Computed values

Ag₃TaSSe₃ in R3m; PBEsol; cell volume V (hexagonal axes): 669.1 Å³; number of atoms in the cell: 24; volume per atom: 27.88 Å³
Zr₄NbN₅ in R3̄m; r2SCAN; cell volume V (hexagonal axes): 353.5 Å³; number of formula units Z: 3
Cd₃(SH)S₂Cl in C2/c; r2SCAN+rVV10; cell volume V: 1507 Å³; number of atoms in the cell: 64; volume per atom: 23.54 Å³
CaTh(PO₄)₂ in Pnma; HSE06; cell volume V (48 atoms): 632.6 Å³
Ba₃CaFeRuO₉ in P3m1; r2SCAN; cell volume V (Z = 1): 203.8 Å³
Cd3HgSe3S in Pm; Stillinger-Weber (force field); cell volume V: 216.6 Å³; number of atoms in the cell: 8
LiAgCu2Br4 in I-42m; r2SCAN+rVV10; cell volume V: 389.4 Å³; number of formula units Z: 2
SrCu₂Al in C2/m; HISS+SOC; cell volume V (Z = 2): 173.0 Å³
WMoO₆ in Pmm2; PET-OMat-S (machine-learned potential); cell volume V: 114.6 Å³; number of formula units Z: 1; volume per atom: 14.33 Å³
CaNi₃₅Zn₄₄ in P1̄; r2SCAN; cell volume V: 964.8 Å³; number of formula units Z: 1
TbInTa₂O₈ in P2; PBEsol; cell volume V: 148.4 Å³; number of formula units Z: 1; volume per atom: 12.37 Å³
NaCl-type AlAs; LDA; cell volume V: 143.9 Å³; number of atoms in the cell: 8
BiSbSe3 in C2; PBEsol; cell volume V (20 atoms): 538.6 Å³
BaGeO3 in P212121; SevenNet-0 (machine-learned potential); cell volume V (Z = 4): 356.7 Å³; volume per atom: 17.83 Å³
Al₂Se₃ in I4₁md; r2SCAN; cell volume V (20 atoms): 555.8 Å³
RbSrSb in P4/nmm; r2SCAN+rVV10; cell volume V: 270.1 Å³; number of formula units Z: 2